formula; space group; functional; result
PtRhSi; F-43m; TM; conventional cell volume (12 atoms) 176.3 Å³
HfNb3Si4; Pmmn; PET-OMAD-S (machine-learned potential); "conventional cell volume (Z = 2) 255.2 Å³; volume per atom 15.95 Å³"
BaMn2Ni2As3; P-4m2; r2SCAN; conventional cell volume (8 atoms) 153.4 Å³
α-lithium iron(II) phosphate; -; PBE; "conventional cell volume (Z = 4) 297.4 Å³; volume per atom 10.62 Å³"
AlB3As4; P-6m2; MACE-MPA-0+D3(BJ) (machine-learned potential); conventional cell volume (8 atoms) 170.9 Å³
KMgAs; P4/nmm; r2SCAN+rVV10; conventional cell volume (Z = 2) 158.0 Å³
In3Al3Sb4As2; Cm; PBEsol; "conventional cell volume 708.9 Å³; number of atoms in the cell 24"
MgCu2-type ZrV2; -; LDA; "conventional cell volume (Z = 8) 371.2 Å³; volume per atom 15.47 Å³"
UO3; Pm-3m; r2SCAN+U; "conventional cell volume 71.04 Å³; number of atoms in the cell 4; volume per atom 17.76 Å³"
InAlS3; R3c; LDA; conventional cell volume (hexagonal axes, 30 atoms) 564.0 Å³
Ni2Cu2Zn3Sn; Pn-3m; r2SCAN; conventional cell volume (16 atoms) 209.0 Å³
HfMnIrSn; F-43m; MACE-MPA-0 (machine-learned potential); conventional cell volume (Z = 4) 268.8 Å³
DySCl; Pmmn; r2SCAN+rVV10; "conventional cell volume 157.7 Å³; number of atoms in the cell 6"
Ga4PAs2Sb; Amm2; rev-vdW-DF2; "conventional cell volume 385.5 Å³; number of formula units Z 2"
PbPt3S4; Pmmm; PET-OMat-S (machine-learned potential); "conventional cell volume 174.3 Å³; number of formula units Z 1"
Fr4HfTe4; I-42m; PET-MAD-S 1.6+D3(BJ) (machine-learned potential); "conventional cell volume (Z = 2) 921.2 Å³; volume per atom 51.18 Å³"
CaMgCuS3; P-62m; PET-MAD-S 1.6 (machine-learned potential); "conventional cell volume (12 atoms) 248.4 Å³; volume per atom 20.70 Å³"
LiAgCS3; Cc; MACE-MPA-0 (machine-learned potential); conventional cell volume (24 atoms) 465.1 Å³
CaPb2Po3; P-3m1; r2SCAN+rVV10; "conventional cell volume 215.3 Å³; number of atoms in the cell 6"
NbLi; Pm-3m; PBE; conventional cell volume (2 atoms) 30.80 Å³
Pb2Ti3O8; C2/m; r2SCAN+U; "conventional cell volume 363.0 Å³; number of atoms in the cell 26"
Hf3TiN4Br4; Pm; MACE-MPA-0+D3(BJ) (machine-learned potential); "conventional cell volume 218.4 Å³; number of atoms in the cell 12"
YAuGe; P6_3mc; r2SCAN; "conventional cell volume (6 atoms) 125.6 Å³; volume per atom 20.93 Å³"
Ag2Ga3; P-3m1; r2SCAN; "conventional cell volume 93.65 Å³; number of formula units Z 1"